{"compound": "cubic CoIr3", "space_group": "Pm-3m, No. 221", "system": "keeping the Ir3Rh lattice", "method": "r2SCAN meta-GGA", "remark": "doubtful", "mean magnitude of the group velocity on the Fermi surface [10⁵ m/s]": 4.005}
{"compound": "tetragonal In2PSb", "space_group": "P-4m2, No. 115", "system": "at 1.5 GPa", "method": "DFT (PBEsol)", "mean magnitude of the group velocity on the Fermi surface [10⁵ m/s]": 9.960}
{"compound": "Ca2CuIn", "space_group": "P4/mmm", "method": "LAK", "remark": "doubtful", "mean magnitude of the group velocity on the Fermi surface [10⁵ m/s]": 5.186}
{"compound": "tetragonal BiIn", "space_group": "P4/nmm, No. 129", "system": "under biaxial strain of +4.5% in the (100) plane, other dimensions fixed", "method": "WC", "remark": "doubtful", "mean magnitude of the group velocity on the Fermi surface [10⁵ m/s]": 6.125}